Calculated properties

r²SCAN run on Ni₂SiTi [Pnma, no. 62] finished: magnetic moment per formula unit = 0.00 μB